DFT results

crystal & symmetry & functional & lowest singlet exciton binding energy from the Bethe–Salpeter equation [eV] & energy offset ΔE of the lowest optically bright exciton from the lowest singlet state [meV] & exciton singlet–triplet splitting [meV] \\
\hline
Cs2InBrF4 & P4/mmm & the Bethe-Salpeter equation (on r2SCAN's bands) & 0.586 & 466 & 2.2 \\